Computed values

[r2SCAN] Al(SO₄)(OH) (No. 15): electron Frohlich coupling = 2.14, electron polaron binding = 191 meV, electron polaron mass = 0.75 m_e, hole Frohlich coupling = 5.26, hole polaron binding = 500 meV, mean longitudinal polar phonon = 87 meV
[r2SCAN] Pr₃Si₆N₁₁ (No. 100): electron Frohlich coupling = 1.63, electron polaron binding = 116 meV, electron polaron mass = 1.2 m_e, hole Frohlich coupling = 2.19, hole polaron binding = 156 meV, hole polaron mass = 2.3 m_e
[r2SCAN] Cu2GaBSe4 (I-4): electron Frohlich coupling = 0.152, electron polaron binding = 4.9 meV, electron polaron mass = 0.14 m_e, hole Frohlich coupling = 0.356, hole polaron binding = 12 meV, mean longitudinal polar phonon = 33 meV
[r²SCAN+rVV10 and r²SCAN] MgZnSe₂ (No. 62): electron Frohlich coupling = 0.756, electron polaron binding = 26 meV, electron polaron mass = 0.25 m_e, hole Frohlich coupling = 1.66, hole polaron binding = 57 meV, hole polaron mass = 1.2 m_e
[r2SCAN] Ca₂MgN₂ (No. 14): electron Frohlich coupling = 0.861, electron polaron binding = 57 meV, electron polaron mass = 0.35 m_e, hole Frohlich coupling = 2.04, hole polaron binding = 136 meV
[r2SCAN] GaO (No. 44): electron Frohlich coupling = 0.872, electron polaron binding = 58 meV, electron polaron mass = 0.31 m_e, hole Frohlich coupling = 1.48, hole polaron binding = 101 meV, hole polaron mass = 0.88 m_e
[r2SCAN] Mg₂ZnP₂ (No. 156): electron Frohlich coupling = 0.664, electron polaron binding = 25 meV, electron polaron mass = 0.30 m_e, hole Frohlich coupling = 0.961, hole polaron binding = 37 meV, hole polaron mass = 0.56 m_e
[r²SCAN+rVV10 and r²SCAN] KLaS₂ (No. 166): electron Frohlich coupling = 2.34, electron polaron binding = 85 meV, electron polaron mass = 1.1 m_e, hole Frohlich coupling = 3.01, hole polaron binding = 110 meV, hole polaron mass = 2.5 m_e
[r²SCAN+rVV10 and r²SCAN] BaCa2Bi2 (P-3m1): electron Frohlich coupling = 1.16, electron polaron binding = 19 meV, electron polaron mass = 0.66 m_e, hole Frohlich coupling = 1.34, hole polaron binding = 22 meV, mean longitudinal polar phonon = 16 meV
[r2SCAN] B₆P (No. 166): electron Frohlich coupling = 0.046, electron polaron binding = 2.9 meV, electron polaron mass = 0.37 m_e, mean longitudinal polar phonon = 62 meV
[r²SCAN+rVV10 and r²SCAN] Ba₃Sn₂P₄ (No. 14): electron Frohlich coupling = 0.902, electron polaron binding = 25 meV, electron polaron mass = 0.50 m_e, hole Frohlich coupling = 1.43, hole polaron binding = 40 meV, mean longitudinal polar phonon = 28 meV
[r2SCAN] Ga4SnS7 (Pc): electron Frohlich coupling = 2.03, electron polaron binding = 42 meV, electron polaron mass = 0.62 m_e, hole Frohlich coupling = 3.93, hole polaron binding = 85 meV, mean longitudinal polar phonon = 21 meV
[r2SCAN] ZrCuSiAs-type LaZnAsO: electron Frohlich coupling = 0.795, electron polaron binding = 29 meV, electron polaron mass = 0.29 m_e, hole Frohlich coupling = 1.19, hole polaron binding = 43 meV, hole polaron mass = 0.59 m_e
[r2SCAN] Mg4TiN4 (P-1): electron Frohlich coupling = 0.977, electron polaron binding = 80 meV, electron polaron mass = 0.58 m_e, hole Frohlich coupling = 2.76, hole polaron binding = 229 meV
[r²SCAN+rVV10 and r²SCAN] Sr₂Mg₂As₃ (No. 12): electron Frohlich coupling = 0.985, electron polaron binding = 25 meV, electron polaron mass = 0.67 m_e, hole Frohlich coupling = 1.07, hole polaron binding = 27 meV, hole polaron mass = 0.70 m_e
[r2SCAN] ScInS₂ (No. 160): electron Frohlich coupling = 1.48, electron polaron binding = 37 meV, electron polaron mass = 0.55 m_e, hole Frohlich coupling = 1.31, hole polaron binding = 33 meV, hole polaron mass = 0.44 m_e
[r2SCAN] CuCdAlS₃ (No. 8): electron Frohlich coupling = 0.466, electron polaron binding = 18 meV, electron polaron mass = 0.23 m_e, hole Frohlich coupling = 1.34, hole polaron binding = 52 meV, mean longitudinal polar phonon = 38 meV
[r2SCAN] chalcopyrite MgSiAs₂ (No. 122): electron Frohlich coupling = 0.236, electron polaron binding = 10 meV, electron polaron mass = 0.37 m_e, hole Frohlich coupling = 0.233, hole polaron binding = 10 meV, hole polaron mass = 0.32 m_e
[r2SCAN] SrGe₃S₄ (No. 6): electron Frohlich coupling = 0.897, electron polaron binding = 23 meV, electron polaron mass = 0.36 m_e, hole Frohlich coupling = 1.44, hole polaron binding = 38 meV, hole polaron mass = 1.3 m_e
[r2SCAN] Ca₃ScRhO₆ (No. 167): electron Frohlich coupling = 5.73, hole Frohlich coupling = 3.19, hole polaron binding = 205 meV, hole polaron mass = 3.6 m_e, mean longitudinal polar phonon = 62 meV
[r2SCAN] BiScO4 (Cmmm): electron Frohlich coupling = 0.942, electron polaron binding = 66 meV, electron polaron mass = 0.31 m_e, hole Frohlich coupling = 2.39, hole polaron binding = 170 meV, hole polaron mass = 2.8 m_e
[r2SCAN] Sc₆SeO₁₂ (No. 148): electron Frohlich coupling = 3.11, electron polaron binding = 259 meV, electron polaron mass = 3.9 m_e, mean longitudinal polar phonon = 80 meV
[r2SCAN] 6H-ZnS (P63mc): electron Frohlich coupling = 0.531, electron polaron binding = 23 meV, electron polaron mass = 0.22 m_e, hole Frohlich coupling = 1.11, hole polaron binding = 48 meV, hole polaron mass = 1.2 m_e
[r2SCAN] KZnB3O6 (P-1): electron Frohlich coupling = 2.71, electron polaron binding = 172 meV, electron polaron mass = 1.0 m_e, mean longitudinal polar phonon = 61 meV